Calculated properties

[PBEsol] rhombohedral Al₉Pd₃Sm (R32, no. 155): unit cell volume (hexagonal axes) = 1366 Å³, number of formula units Z = 6
[PBEsol] Sr3V2O8 (R-3m): unit-cell volume (hexagonal axes, Z = 3) = 541.0 Å³
[r2SCAN] orthorhombic Pt₂MgGe (Cmcm, no. 63): cell volume V (Z = 4) = 257.8 Å³, volume per atom = 16.11 Å³
[MACE-MPA-0 (machine-learned potential)] hexagonal Fe₃Cr (P6₃/mmc, no. 194): unit cell volume (8 atoms) = 86.82 Å³
[mBEEF] tetragonal Ga₅IrTi (P4/mmm, no. 123): volume of the conventional unit cell = 111.6 Å³, number of formula units Z = 1, volume per atom = 15.95 Å³
[PBEsol] rhombohedral Sn₃Cu₂Au (R-3, no. 148): conventional cell volume (hexagonal axes) = 709.0 Å³, number of formula units Z = 6, volume per atom = 19.69 Å³
[PET-OMAD-S (machine-learned potential)] monoclinic NiCoB₂ (C2/m, no. 12): volume of the unit cell (16 atoms) = 123.2 Å³
[SCAN+rVV10] TiNbBi (P4/nmm): unit cell volume (Z = 2) = 116.2 Å³
[WC] hexagonal RuNbGe (P-6m2, no. 187): unit-cell volume (Z = 1) = 45.98 Å³
[SevenNet-l3i5+D3(BJ) (machine-learned potential)] trigonal ordered Mg₀.₇₅Zn₀.₂₅O (P3m1, no. 156): cell volume V = 96.09 Å³, number of atoms in the cell = 8
[r2SCAN+rVV10] BiMoO4 (Cmcm): cell volume = 320.9 Å³, number of atoms in the cell = 24
[PBE] tetragonal AlGaIn₂N₄ (I-4, no. 82): volume of the conventional unit cell = 214.4 Å³, number of formula units Z = 2
[r2SCAN] Cs2LiTaS4 (Fddd): volume of the unit cell = 2114 Å³, number of atoms in the cell = 64
[r2SCAN] rhombohedral Sn₃Li (R-3m, no. 166): cell volume V (hexagonal axes) = 716.6 Å³, number of atoms in the cell = 24
[PBEsol] orthorhombic Mo₆NbTi (Amm2, no. 38): unit cell volume (Z = 2) = 248.4 Å³
[SevenNet-0 (machine-learned potential)] orthorhombic FeZnNa₂F₆ (Amm2, no. 38): unit cell volume (Z = 4) = 489.3 Å³
[MACE-MPA-0 (machine-learned potential)] LiCa2AlO4 (I-42m) (remark: doubtful: it relaxed to a cell whose proportions differ from the given one's by over 8%): cell volume (16 atoms) = 233.4 Å³, volume per atom = 14.59 Å³
[PBE0] cubic Al₃Sc₂Y₃O₁₂ (Ia-3d, no. 230): conventional cell volume (Z = 8) = 1870 Å³
[PBEsol] Gd3RbTl2S6 (C2/m): unit cell volume (24 atoms) = 624.1 Å³
[r2SCAN] rhombohedral TaAgCl₆ (R-3, no. 148): unit cell volume (hexagonal axes, Z = 3) = 603.4 Å³
[r2SCAN+rVV10] monoclinic Au₃Sc₂P₄ (C2/m, no. 12): unit cell volume (18 atoms) = 308.2 Å³
[PBEsol] trigonal ordered Ga₀.₅Al₀.₅Sb (P3m1, no. 156): unit cell volume = 347.4 Å³, number of atoms in the cell = 12
[r2SCAN+rVV10] orthorhombic ZrY₂O₅ (Pnma, no. 62): unit cell volume (32 atoms) = 374.1 Å³
[MACE-MPA-0 (machine-learned potential)] zircon-type VLuO₄ (I4₁/amd, no. 141): volume of the conventional unit cell (Z = 4) = 317.5 Å³
[OFR2] tetragonal zircon BiVO4 (I41/amd): unit cell volume (Z = 4) = 341.6 Å³
[PBE] Ba6Mg14NiCu8 (Fm-3m): unit cell volume (Z = 4) = 2758 Å³, volume per atom = 23.78 Å³
[PBEsol] rhombohedral Ga₃RhRu₃Nb (R-3m, no. 166): conventional cell volume (hexagonal axes, Z = 3) = 333.1 Å³, volume per atom = 13.88 Å³
[MACE-MPA-0 (machine-learned potential)] RePd4Ag (Pmmm): unit cell volume = 93.14 Å³, number of atoms in the cell = 6
[BEEF-vdW] La4IrZn3 (P4/mmm): cell volume V (Z = 1) = 208.8 Å³
[r2SCAN] triclinic TiCu₃O₄ (P-1, no. 2): cell volume V (16 atoms) = 189.3 Å³
[PBEsol] triclinic Zr₄Hf₂S₃ (P-1, no. 2): unit cell volume (Z = 1) = 174.5 Å³
[vdW-DF-cx] CuSe3Br (Pmna): unit cell volume (20 atoms) = 481.8 Å³, volume per atom = 24.09 Å³